- Y2O2(O2) (C2/m), temperature: 300: Boltzmann equation in PET-MAD, on a structure that the potential relaxed and DFT didn't MLIP-BTE fraction of phonon thermal conductivity arising from intermode tunneling at 300 K 1.07 %, four-phonon scattering fraction for heat-carrying phonons at 300 K (BTE, MLIP) 3.9 %, mean free path above which phonons carry half of the heat at 300 K (Boltzmann transport, machine-learned potential) 35.9 nm, MLIP lattice thermal conductivity in the a direction at 300 K from the phonon BTE 18.58 W m⁻¹ K⁻¹, lattice contribution to the thermal conductivity along b at 300 K (Boltzmann transport, ML interatomic potential) 18.05 W m⁻¹ K⁻¹, lattice thermal conductivity along [001] at 300 K obtained by solving the BTE with MLIP force constants 14.45 W m⁻¹ K⁻¹
- NaYSnTe3 (Imm2), temperature: 300: Boltzmann equation in PET-MAD, on a structure that the potential relaxed and DFT didn't MLIP-BTE fraction of phonon thermal conductivity arising from intermode tunneling at 300 K 11.67 %, four-phonon scattering fraction for heat-carrying phonons at 300 K (BTE, MLIP) 17.2 %, mean free path above which phonons carry half of the heat at 300 K (Boltzmann transport, machine-learned potential) 7.4 nm, MLIP lattice thermal conductivity in the a direction at 300 K from the phonon BTE 1.02 W m⁻¹ K⁻¹, lattice contribution to the thermal conductivity along b at 300 K (Boltzmann transport, ML interatomic potential) 2.29 W m⁻¹ K⁻¹, lattice thermal conductivity along [001] at 300 K obtained by solving the BTE with MLIP force constants 0.68 W m⁻¹ K⁻¹
- Be3GeP2S2 (P-4m2), temperature: 300: Boltzmann equation in PET-MAD, on a structure that the potential relaxed and DFT didn't MLIP-BTE fraction of phonon thermal conductivity arising from intermode tunneling at 300 K 0.14 %, four-phonon scattering fraction for heat-carrying phonons at 300 K (BTE, MLIP) 3.7 %, mean free path above which phonons carry half of the heat at 300 K (Boltzmann transport, machine-learned potential) 148.6 nm, MLIP lattice thermal conductivity in the a direction at 300 K from the phonon BTE 70.75 W m⁻¹ K⁻¹, lattice contribution to the thermal conductivity along b at 300 K (Boltzmann transport, ML interatomic potential) 70.75 W m⁻¹ K⁻¹, lattice thermal conductivity along [001] at 300 K obtained by solving the BTE with MLIP force constants 28.30 W m⁻¹ K⁻¹
- Ru3Sn4Sb3 (Im-3m), temperature: 300, grain: 50: Boltzmann equation in PET-MAD, on a structure that the potential relaxed and DFT didn't MLIP-BTE fraction of phonon thermal conductivity arising from intermode tunneling at 300 K 8.69 %, four-phonon scattering fraction for heat-carrying phonons at 300 K (BTE, MLIP) 4.7 %, mean free path above which phonons carry half of the heat at 300 K (Boltzmann transport, machine-learned potential) 36.7 nm, MLIP lattice thermal conductivity in the a direction at 300 K from the phonon BTE 3.20 W m⁻¹ K⁻¹, lattice contribution to the thermal conductivity along b at 300 K (Boltzmann transport, ML interatomic potential) 3.20 W m⁻¹ K⁻¹, lattice thermal conductivity along [001] at 300 K obtained by solving the BTE with MLIP force constants 3.20 W m⁻¹ K⁻¹
- Zr3NbRu8GaSn3 (Pm-3m), temperature: 300: Boltzmann equation in PET-MAD, on a structure that the potential relaxed and DFT didn't MLIP-BTE fraction of phonon thermal conductivity arising from intermode tunneling at 300 K 3.04 %, four-phonon scattering fraction for heat-carrying phonons at 300 K (BTE, MLIP) 6.2 %, mean free path above which phonons carry half of the heat at 300 K (Boltzmann transport, machine-learned potential) 42.7 nm, MLIP lattice thermal conductivity in the a direction at 300 K from the phonon BTE 20.46 W m⁻¹ K⁻¹, lattice contribution to the thermal conductivity along b at 300 K (Boltzmann transport, ML interatomic potential) 20.46 W m⁻¹ K⁻¹, lattice thermal conductivity along [001] at 300 K obtained by solving the BTE with MLIP force constants 20.46 W m⁻¹ K⁻¹